DFT results

formula, symmetry, case, method, site-averaged isomer shift δ_IS (CaSnO₃ or SnO₂ reference) [mm/s]
europium tin oxide Eu₂Sn₃O₈, "C2/m, no. 12", 119Sn Mössbauer spectrum, r2SCAN, 0.44
Ca-In-Sn compound Ca₄In₂Sn₅, "P2/m, no. 10", 119Sn Mössbauer spectrum, r2SCAN, 2.28